compound, symmetry, method, remark, result
rubidium silver rhodium chloride Rb2AgRhCl6, Fm-3m, GGA-PBEsol, -, cell volume (Z = 4) 971.2 Å³
barium calcium bromide BaCa2Br6, Pnma, r2SCAN+rVV10, -, volume of the conventional unit cell 1234 Å³; number of formula units Z 4
YAgZnAl2, I4mm, LDA, -, cell volume V 182.0 Å³; number of atoms in the cell 10
copper cobalt tin sulfide Cu4CoSn2S7, C2, r²SCAN, not the ground state, volume of the conventional unit cell (28 atoms) 549.5 Å³; volume per atom 19.62 Å³
Dy4Sb3Se, Cmmm, r²SCAN, -, unit cell volume 450.4 Å³; number of formula units Z 2; volume per atom 28.15 Å³
Ba2ZnAl intermetallic, R3m, HSE06, -, "cell volume V (hexagonal axes, 12 atoms) 510.9 Å³"
Rb2K2PCl, R-3m, GGA-PBE, -, "cell volume V (hexagonal axes, 18 atoms) 770.6 Å³; volume per atom 42.81 Å³"
Ba4AgAu2Bi intermetallic, R-3m, PET-OMat-S (machine-learned potential), -, "conventional cell volume (hexagonal axes, Z = 3) 868.0 Å³; volume per atom 36.17 Å³"
K2Cd(N3)4, C2/m, r²SCAN, -, volume of the unit cell (30 atoms) 478.5 Å³
strontium indium vanadium fluoride SrInVF6, P312, HSE06, -, unit-cell volume (Z = 1) 174.1 Å³
beta-brass (CuZn), Pm-3m, vdW-DF, -, unit-cell volume (2 atoms) 27.54 Å³
Cu2MgCl4, P-42m, GFN1-xTB (tight binding), -, unit cell volume 161.6 Å³; number of atoms in the cell 7
copper magnesium fluoride CuMgF4, C2/m, r2SCAN+U, -, cell volume V 133.9 Å³; number of formula units Z 2
zinc cadmium nickel oxide ZnCdNi4O8, F-43m, GGA-PBEsol, -, cell volume V 571.9 Å³; number of atoms in the cell 56
BaCuAl3 intermetallic, I4mm, r²SCAN, -, cell volume (Z = 2) 219.9 Å³
gold tin antimonide AuSn5Sb4, I4/mmm, PET-OMAD-S (machine-learned potential), -, unit cell volume (20 atoms) 538.5 Å³
BaSnZr2O6, P4/mmm, MACE-MPA-0 (machine-learned potential), -, unit cell volume (Z = 1) 150.8 Å³
beryllium cadmium selenide Be2CdSe3, Fdd2, PET-OMAD-S+D3(BJ) (machine-learned potential), -, unit cell volume (96 atoms) 1860 Å³
C3Li2O9Zn2, R32, r²SCAN, -, "volume of the unit cell (hexagonal axes, 48 atoms) 455.0 Å³; volume per atom 9.480 Å³"
MoSBr, F-43m, GGA-PBE, -, unit cell volume (Z = 16) 1020 Å³
barium lanthanum zirconium oxide Ba2LaZrO6, C2/m, r2SCAN+SOC, -, unit cell volume (20 atoms) 335.7 Å³
Zr3Rh3AlSn2 intermetallic, P-62m, GGA-PBE, -, volume of the conventional unit cell (Z = 1) 167.4 Å³; volume per atom 18.60 Å³
GeS8Sb2Sc2, C2/m, HSE06+D3, -, unit cell volume (26 atoms) 604.5 Å³; volume per atom 23.25 Å³
As4B4GaSb, Imm2, r2SCAN+SOC, -, volume of the unit cell 324.0 Å³; number of atoms in the cell 20
ScSiTe3, P-31m, r2SCAN+rVV10, -, unit cell volume 305.9 Å³; number of formula units Z 2; volume per atom 30.59 Å³
LaO8Si2Ta, I-4, MACE-MPA-0 (machine-learned potential), -, unit cell volume (24 atoms) 262.9 Å³; volume per atom 10.96 Å³
α-titanium trichloride, -, optB88-vdW, -, unit cell volume (hexagonal axes) 542.2 Å³; number of formula units Z 6; volume per atom 22.59 Å³
Fe3P, I-4, HSE06, -, unit cell volume 403.8 Å³; number of formula units Z 8; volume per atom 12.62 Å³
rubidium hexafluorotantalate, R-3, r²SCAN, -, "unit cell volume (hexagonal axes, 24 atoms) 390.0 Å³"
α-sodium disulfide, -, r²SCAN, -, unit cell volume 267.5 Å³; number of atoms in the cell 12
In3AlAsSb3, Cm, r²SCAN, -, volume of the unit cell 513.0 Å³; number of atoms in the cell 16
La4Mg3Al intermetallic, Im-3m, r²SCAN, -, unit cell volume 484.6 Å³; number of formula units Z 2; volume per atom 30.29 Å³